{"compound": "orthorhombic ZnCd₂Se₃", "space_group": "Imm2, No. 44", "system": "p-type carriers", "method": "r2SCAN with spin–orbit coupling", "highest power factor over relaxation time (300 K) [×10¹⁰ W/(m K² s)]": 6.8, "highest power factor over relaxation time (600 K) [×10¹⁰ W/(m K² s)]": 26, "highest power factor over relaxation time (900 K) [×10¹⁰ W/(m K² s)]": 50}
{"compound": "layered RhLiO₂", "system": "conduction-band electrons", "method": "HSE06 with spin–orbit coupling", "highest power factor over relaxation time (300 K) [×10¹⁰ W/(m K² s)]": 28, "highest power factor over relaxation time (600 K) [×10¹⁰ W/(m K² s)]": 66, "highest power factor over relaxation time (900 K) [×10¹⁰ W/(m K² s)]": 92}
{"compound": "C16H8Cl2Cu2N4O2", "space_group": "P-1", "system": "electrons", "method": "r2SCAN with spin–orbit coupling", "remark": "The undoped crystal's own electrons and holes change the coefficient by 10 μV/K or more up to 10¹⁹ per cm³ at 300 K, up to 10²⁰ at 600 K and up to 10²¹ at 900 K, and the second set's often at heavier doping and lower temperature too. Those values, of which some even have their sign reversed, hang on the gap, and on giving electrons and holes the same relaxation time. r2SCAN usually makes a gap too narrow. HSE06 gives these bands a gap of 0.80 eV; The electrons are so heavy that they may hop rather than move in bands, which the calculation assumes", "highest power factor over relaxation time (300 K) [×10¹⁰ W/(m K² s)]": 2.7, "highest power factor over relaxation time (600 K) [×10¹⁰ W/(m K² s)]": 1.6, "highest power factor over relaxation time (900 K) [×10¹⁰ W/(m K² s)]": 0.063}
{"compound": "triclinic WCu₂O₄", "space_group": "P1̄, No. 2", "system": "conduction-band electrons", "method": "HSE06 with spin–orbit coupling", "remark": "The electrons are so heavy that they may hop rather than move in bands, which the calculation assumes", "highest power factor over relaxation time (300 K) [×10¹⁰ W/(m K² s)]": 7.0, "highest power factor over relaxation time (600 K) [×10¹⁰ W/(m K² s)]": 9.9, "highest power factor over relaxation time (900 K) [×10¹⁰ W/(m K² s)]": 11}